Calculated properties

formula	symmetry	theory	result
Y2PtAg3	Pmm2	DFT-r2SCAN	interband part of Im ε(ω) at a photon energy of 0.5 eV 64; interband part of Im ε(ω) at a photon energy of 0.75 eV 48; interband part of Im ε(ω) at a photon energy of 1 eV 35; interband part of Im ε(ω) at a photon energy of 1.25 eV 24; interband part of Im ε(ω) at a photon energy of 1.5 eV 19; interband part of Im ε(ω) at a photon energy of 2 eV 11
Al1 Mn1 Ni1 Pd1	I-4m2	DFT-r2SCAN	interband part of Im ε(ω) at a photon energy of 3 eV 10; interband part of Im ε(ω) at a photon energy of 5 eV 7.0
Ru1 Y3 Zn2	P4/mmm	DFT-r2SCAN	interband part of Im ε(ω) at a photon energy of 3 eV 9.5; interband part of Im ε(ω) at a photon energy of 5 eV 8.5
In4 Ni1 Pd1 Sr2	Amm2	DFT-r2SCAN	interband part of Im ε(ω) at a photon energy of 3 eV 12; interband part of Im ε(ω) at a photon energy of 5 eV 4.2
Mo1 Ru4 Zr5	P4/mmm	DFT-r2SCAN	interband part of Im ε(ω) at a photon energy of 3 eV 20; interband part of Im ε(ω) at a photon energy of 5 eV 13
As1 La3 P2	I4/mmm	r²SCAN+rVV10	interband part of Im ε(ω) at a photon energy of 3 eV 7.6; interband part of Im ε(ω) at a photon energy of 5 eV 7.0
Cu1 Pt1 Si1	F-43m	DFT-r2SCAN	interband part of Im ε(ω) at a photon energy of 0.5 eV 68; interband part of Im ε(ω) at a photon energy of 0.75 eV 33; interband part of Im ε(ω) at a photon energy of 1 eV 27; interband part of Im ε(ω) at a photon energy of 1.25 eV 13; interband part of Im ε(ω) at a photon energy of 1.5 eV 6.0; interband part of Im ε(ω) at a photon energy of 2 eV 2.8
Ca1 Cu1 Ge3 Sr1	Fmmm	DFT-r2SCAN	interband part of Im ε(ω) at a photon energy of 3 eV 13; interband part of Im ε(ω) at a photon energy of 5 eV 7.0
Ag3 Au1 Sn4 Sr2	P-4m2	DFT-r2SCAN	interband part of Im ε(ω) at a photon energy of 0.5 eV 57; interband part of Im ε(ω) at a photon energy of 0.75 eV 35; interband part of Im ε(ω) at a photon energy of 1 eV 31; interband part of Im ε(ω) at a photon energy of 1.25 eV 18; interband part of Im ε(ω) at a photon energy of 1.5 eV 9.3; interband part of Im ε(ω) at a photon energy of 2 eV 7.5
Al2 Ca1 Cu3	Cmcm	DFT-r2SCAN	interband part of Im ε(ω) at a photon energy of 0.5 eV 75; interband part of Im ε(ω) at a photon energy of 0.75 eV 45; interband part of Im ε(ω) at a photon energy of 1 eV 33; interband part of Im ε(ω) at a photon energy of 1.25 eV 32; interband part of Im ε(ω) at a photon energy of 1.5 eV 23; interband part of Im ε(ω) at a photon energy of 2 eV 18
Cu1 Ge1 Mg1	I4/mmm	DFT-r2SCAN	interband part of Im ε(ω) at a photon energy of 0.5 eV 35; interband part of Im ε(ω) at a photon energy of 0.75 eV 77; interband part of Im ε(ω) at a photon energy of 1 eV 31; interband part of Im ε(ω) at a photon energy of 1.25 eV 16; interband part of Im ε(ω) at a photon energy of 1.5 eV 12; interband part of Im ε(ω) at a photon energy of 2 eV 12
Sb1 Se4 Sr3	I4/mmm	r²SCAN+rVV10	interband part of Im ε(ω) at a photon energy of 0.5 eV 1.6; interband part of Im ε(ω) at a photon energy of 0.75 eV 0.40; interband part of Im ε(ω) at a photon energy of 1 eV 0.22; interband part of Im ε(ω) at a photon energy of 1.25 eV 0.12; interband part of Im ε(ω) at a photon energy of 1.5 eV 0.06; interband part of Im ε(ω) at a photon energy of 2 eV 0.02
Au1 Ga1 Nb3	P2_13	DFT-r2SCAN	interband part of Im ε(ω) at a photon energy of 3 eV 19; interband part of Im ε(ω) at a photon energy of 5 eV 9.2
Sn6 V6 Y1	P6/mmm	DFT-r2SCAN	interband part of Im ε(ω) at a photon energy of 3 eV 13; interband part of Im ε(ω) at a photon energy of 5 eV 15
Cu2 Ga1 Se4 Sr1	I-42m	DFT-r2SCAN	interband part of Im ε(ω) at a photon energy of 3 eV 7.1; interband part of Im ε(ω) at a photon energy of 5 eV 6.2
C1 La2	Cmce	r²SCAN+rVV10	interband part of Im ε(ω) at a photon energy of 0.5 eV 46; interband part of Im ε(ω) at a photon energy of 0.75 eV 30; interband part of Im ε(ω) at a photon energy of 1 eV 14; interband part of Im ε(ω) at a photon energy of 1.25 eV 8.8; interband part of Im ε(ω) at a photon energy of 1.5 eV 8.4; interband part of Im ε(ω) at a photon energy of 2 eV 16
Mo1 V1	Imma	DFT-r2SCAN	interband part of Im ε(ω) at a photon energy of 0.5 eV 88; interband part of Im ε(ω) at a photon energy of 0.75 eV 73; interband part of Im ε(ω) at a photon energy of 1 eV 49; interband part of Im ε(ω) at a photon energy of 1.25 eV 39; interband part of Im ε(ω) at a photon energy of 1.5 eV 32; interband part of Im ε(ω) at a photon energy of 2 eV 28
In1 Ti3 Zn2	P4/mmm	DFT-r2SCAN	interband part of Im ε(ω) at a photon energy of 0.5 eV 26; interband part of Im ε(ω) at a photon energy of 0.75 eV 23; interband part of Im ε(ω) at a photon energy of 1 eV 30; interband part of Im ε(ω) at a photon energy of 1.25 eV 29; interband part of Im ε(ω) at a photon energy of 1.5 eV 25; interband part of Im ε(ω) at a photon energy of 2 eV 19
Ca2 Ir1 Zn1	R3m	r²SCAN+rVV10	interband part of Im ε(ω) at a photon energy of 0.5 eV 27; interband part of Im ε(ω) at a photon energy of 0.75 eV 29; interband part of Im ε(ω) at a photon energy of 1 eV 19; interband part of Im ε(ω) at a photon energy of 1.25 eV 17; interband part of Im ε(ω) at a photon energy of 1.5 eV 12; interband part of Im ε(ω) at a photon energy of 2 eV 14
Cu2 Ti2 Zn1	Cmmm	DFT-r2SCAN	interband part of Im ε(ω) at a photon energy of 3 eV 12; interband part of Im ε(ω) at a photon energy of 5 eV 10
ScCu4P2	R-3m	DFT-r2SCAN	interband part of Im ε(ω) at a photon energy of 0.5 eV 0.69; interband part of Im ε(ω) at a photon energy of 0.75 eV 2.3; interband part of Im ε(ω) at a photon energy of 1 eV 10; interband part of Im ε(ω) at a photon energy of 1.25 eV 26; interband part of Im ε(ω) at a photon energy of 1.5 eV 27; interband part of Im ε(ω) at a photon energy of 2 eV 20
La6AsSe3S2	C2/m	r²SCAN+rVV10	interband part of Im ε(ω) at a photon energy of 3 eV 3.4; interband part of Im ε(ω) at a photon energy of 5 eV 6.0
Al2 Ga1 Ti2	P4/m	DFT-r2SCAN	interband part of Im ε(ω) at a photon energy of 3 eV 15; interband part of Im ε(ω) at a photon energy of 5 eV 13
Ba4MgAu3	Pmm2	DFT-r2SCAN	interband part of Im ε(ω) at a photon energy of 3 eV 4.0; interband part of Im ε(ω) at a photon energy of 5 eV 4.8
MoNi2Rh	Pnma	DFT-r2SCAN	interband part of Im ε(ω) at a photon energy of 0.5 eV 70; interband part of Im ε(ω) at a photon energy of 0.75 eV 75; interband part of Im ε(ω) at a photon energy of 1 eV 58; interband part of Im ε(ω) at a photon energy of 1.25 eV 45; interband part of Im ε(ω) at a photon energy of 1.5 eV 43; interband part of Im ε(ω) at a photon energy of 2 eV 50
Ga2 Ni5 Si1	I4/mmm	DFT-r2SCAN	interband part of Im ε(ω) at a photon energy of 3 eV 8.2; interband part of Im ε(ω) at a photon energy of 5 eV 11
Cu1 Ga2 Pt8	C2/m	DFT-r2SCAN	interband part of Im ε(ω) at a photon energy of 0.5 eV 101; interband part of Im ε(ω) at a photon energy of 0.75 eV 62; interband part of Im ε(ω) at a photon energy of 1 eV 59; interband part of Im ε(ω) at a photon energy of 1.25 eV 48; interband part of Im ε(ω) at a photon energy of 1.5 eV 36; interband part of Im ε(ω) at a photon energy of 2 eV 23
Pt4 Sc1	Imma	DFT-r2SCAN	interband part of Im ε(ω) at a photon energy of 3 eV 18; interband part of Im ε(ω) at a photon energy of 5 eV 8.4
Ir7 V3	C2/m	DFT-r2SCAN	interband part of Im ε(ω) at a photon energy of 3 eV 31; interband part of Im ε(ω) at a photon energy of 5 eV 9.9
Cu3 Se4 Si1	I-42m	DFT-r2SCAN	interband part of Im ε(ω) at a photon energy of 3 eV 2.5; interband part of Im ε(ω) at a photon energy of 5 eV 6.1
P2 Rh4 Sr1	P4_2/mnm	DFT-r2SCAN	interband part of Im ε(ω) at a photon energy of 3 eV 10; interband part of Im ε(ω) at a photon energy of 5 eV 5.5
Al4 Ca2 Ge2 Pt1	I4/mmm	DFT-r2SCAN	interband part of Im ε(ω) at a photon energy of 3 eV 19; interband part of Im ε(ω) at a photon energy of 5 eV 9.3